| formula | space group | system | method | remark | result | experiment |
|---|---|---|---|---|---|---|
| A15 AlV3 | - | - | hybrid DFT (HSE06) | - | density of states N(E) averaged over approximately EF ± 0.4 eV 0.702 states/eV per atom; spin polarisation near the Fermi level -44.27 %; maximum spin magnetic moment on a single atom 0.546 Bohr magnetons | - |
| MoVGe4 | Cmmm | 1/1 SL | optPBE-vdW | - | density of states N(E) averaged over approximately EF ± 0.4 eV 0.422 states/eV per atom | - |
| TiSc2Mg2 | Fmmm | - | mBEEF | - | density of states N(E) averaged over approximately EF ± 0.4 eV 0.831 states/eV per atom | - |
| Ta2W6Cr3 | C2/m | - | DFT-PBEsol | - | density of states N(E) averaged over approximately EF ± 0.4 eV 0.606 states/eV per atom; Hill shear modulus 120.5 GPa; E_Hill 316.1 GPa; Poisson's ratio (Voigt–Reuss–Hill average) 0.312; polycrystalline P-wave velocity 5.182 km/s; S-wave velocity of the polycrystalline material 2.711 km/s | - |
| Pd4Co3Fe8Mn | P4mm | - | DFT-PBEsol | - | density of states N(E) averaged over approximately EF ± 0.4 eV 0.966 states/eV per atom; spin polarisation near the Fermi level -37.36 %; Hill shear modulus 81.35 GPa; E_Hill 215.2 GPa; c11 312.8 GPa; c12 95.69 GPa | - |
| NbHf4S8Te2 | P3m1 | -1% [11-20] uniaxial strain | SOGGA | - | density of states N(E) averaged over approximately EF ± 0.4 eV 0.294 states/eV per atom | - |
| Rh3NiZn4 | P4/mmm | Ga substituting for Zn (14-fold site), 6.25% Ga | DFT-PBEsol | - | density of states N(E) averaged over approximately EF ± 0.4 eV 0.594 states/eV per atom | - |
| Mn3Pd5 | P2/m | - | DFT-PBEsol | - | density of states N(E) averaged over approximately EF ± 0.4 eV 0.544 states/eV per atom; maximum spin magnetic moment on a single atom 3.819 Bohr magnetons | Mn3Pd5 (orthorhombic, Cmmm): ordered moment = 3.4 μB (powder, for Mn, other of two inequivalent Mn sites, neutron diffraction) |
| In3AgTi12 | P4/mmm | substitutional Si on the In site (site 2 of 2), site fraction 1/6 | vdW-DF-C09 | - | density of states N(E) averaged over approximately EF ± 0.4 eV 1.325 states/eV per atom | - |
| B2 AlFe | - | substitutional Hg on the Al site, x_Hg = 6.25% | DFT (r2SCAN) | doubtful: the cells may be in different spin or electronic states, so their differences needn't come from the stated change | density of states N(E) averaged over approximately EF ± 0.4 eV 0.889 states/eV per atom; spin polarisation near the Fermi level -61.72 % | - |
| La5As4Bi | R-3m | neutral La vacancy (site 2 of 3), 40-atom cell | SOGGA | - | density of states N(E) averaged over approximately EF ± 0.4 eV 0.382 states/eV per atom | - |
| Ni6Ru2Si3Ge | Pm | biaxial ε∥ = +0.5%, (100) plane | DFT (r2SCAN) | - | density of states N(E) averaged over approximately EF ± 0.4 eV 0.585 states/eV per atom; total energy per atom referenced to zero strain 0.540 meV per atom; mean in-plane normal stress in the tension-positive convention 1.448 GPa | - |
| Cr5Ta3N4 | P4mm | neutral N vacancy (site 1 of 4), calculated in a cell of 48 atoms | DFT (r2SCAN) | doubtful | density of states N(E) averaged over approximately EF ± 0.4 eV 0.347 states/eV per atom; spin polarisation near the Fermi level -8.76 %; total spin magnetic moment of the cell 7.735 Bohr magnetons; maximum spin magnetic moment on a single atom 2.553 Bohr magnetons | - |
| Ba3Sc2O7 | I4/mmm | neutral Ba interstitial, 24-atom cell | hybrid DFT (HSE06) | - | density of states N(E) averaged over approximately EF ± 0.4 eV 0.600 states/eV per atom | - |
| SnHgCu2Se3Te | Cm | neutral Se vacancy (site 2 of 2), calculated in a cell of 32 atoms | DFT (r2SCAN) | - | density of states N(E) averaged over approximately EF ± 0.4 eV 0.130 states/eV per atom | - |
| Si5C | P-4m2 | substitutional S on the C site, site fraction 1/8 | DFT-PBEsol | - | density of states N(E) averaged over approximately EF ± 0.4 eV 0.138 states/eV per atom | - |
| Pt2Co3Fe3 | Pmm2 | 1/1 SL | DFT (r2SCAN) | - | density of states N(E) averaged over approximately EF ± 0.4 eV 0.829 states/eV per atom; spin polarisation near the Fermi level -68.51 %; maximum spin magnetic moment on a single atom 2.938 Bohr magnetons | - |
| Bi6In3CaSr2 | C2/m | +1.5% shear deformation between [001] and [010] | hybrid DFT (HSE06) | - | density of states N(E) averaged over approximately EF ± 0.4 eV 0.386 states/eV per atom; total energy per atom referenced to zero strain 0.247 meV per atom; σ_shear 0.184 GPa | - |
| AuY2P2O | C2/m | substitutional S on the O site, site fraction 1/6 | DFT (r2SCAN) | - | density of states N(E) averaged over approximately EF ± 0.4 eV 0.080 states/eV per atom | - |
| B2 AlIr | - | - | optB88-vdW | - | density of states N(E) averaged over approximately EF ± 0.4 eV 0.368 states/eV per atom | - |
| TiTaNbMo6 | Fmm2 | Zr substituting for Nb, 1 in 4 | N12 | - | density of states N(E) averaged over approximately EF ± 0.4 eV 0.774 states/eV per atom | - |
| Ag2Au2Mg4SrBa | Amm2 | - | SCAN+rVV10 | - | density of states N(E) averaged over approximately EF ± 0.4 eV 0.494 states/eV per atom; enthalpy of mixing ΔH_mix from the I4mm end members BaMg2AuAg and SrMg2AuAg 4.807 meV per atom | - |
| WNb5 | Cmmm | - | DFT (r2SCAN) | - | density of states N(E) averaged over approximately EF ± 0.4 eV 1.169 states/eV per atom | - |
| Pd3Pt4TiSi8 | Pm | substitutional Ru on the Pt site (site 3 of 4), site fraction 1/8 | DFT-PBEsol | - | density of states N(E) averaged over approximately EF ± 0.4 eV 0.386 states/eV per atom | - |